According to r²SCAN+U, CuMg6CoO8 [No. 123] has a ΔHf of -2.52 eV atom⁻¹.
At the r²SCAN + SOC level, Cu2HgSnSe3S [No. 8] (remark: The undoped crystal's own electrons and holes change the coefficient by 10 μV/K or more up to 10¹⁹ per cm³ at 300 K, up to 10²⁰ at 600 K and up to 10²⁰ at 900 K, and the second set's often at heavier doping and lower temperature too. Those values, of which some even have their sign reversed, hang on the gap, and on giving electrons and holes the same relaxation time. r2SCAN can close a real gap. HSE06 gives these bands a gap of 0.40 eV) shows an undoped electrical conductivity over relaxation time at 300 K of 0.76 ×10¹⁸ per Ω m s, an undoped electrical conductivity over relaxation time at 600 K of 2.2 ×10¹⁸ per Ω m s and an undoped electrical conductivity over relaxation time at 900 K of 4.7 ×10¹⁸ per Ω m s.
At the r2SCAN level, Pd4AuSe [No. 15] shows an average interband ε₂ between 800 and 2500 nm of 45.
At the r²SCAN+rVV10 level, SrNi4Bi12 [No. 204] shows an electronic density of states N(EF) with SO coupling of 0.58 per eV per atom.